First-principles data

r²SCAN gives CuNiSrLi₂N₂ in Amm2, no. 38 a unit-cell volume (14 atoms) of 190.1 Å³.
MACE-MPA-0 (machine-learned potential) predicts that Ta₂VTiO₈ in Imm2, no. 44 has a unit cell volume (24 atoms) of 280.0 Å³.